Calculated properties

CsAg₂ReBr₈ [P1̄] | r2SCAN+rVV10 | heat of formation -0.67 eV per atom
La₃LuO₄Bi₄S₈ [I4mm] | r2SCAN+D3(BJ) | heat of formation -2.00 eV per atom
Ti2CuGa2 [P4/mbm] | r2SCAN meta-GGA | heat of formation -0.37 eV per atom
Hf₃Ru₄N₇ [C2/m] | vdW-DF2 (remark: doubtful: it includes the strain energy of another functional's geometry) | heat of formation -0.42 eV per atom
MgNi2AuN [P4/mmm] | HSE06 hybrid DFT | heat of formation -0.22 eV per atom
ZnTiIrGa [F4̄3m] | DFT (PBEsol) | heat of formation -0.53 eV per atom
Li2B2S5 [Cmcm] | r2SCAN meta-GGA | heat of formation -0.83 eV per atom
yttrium tetraboride (YB₄) [P4/mbm] | revTPSS | heat of formation -0.65 eV per atom; vs experiment: formation enthalpy -261.7 kJ/mol (UB4 type, 298 K, reaction calorimetry with Pt)
La₂YRh [Pnma] | r2SCAN meta-GGA | heat of formation -0.47 eV per atom
Ba2CuPaS5 [Cmc21] | r2SCAN+rVV10 | heat of formation -1.91 eV per atom
Y₆Rh₂AuTe₃ [C2/m] | r2SCAN+rVV10 | heat of formation -1.17 eV per atom
V₂WP₃ [Pmc2₁] | r2SCAN meta-GGA | heat of formation -0.68 eV per atom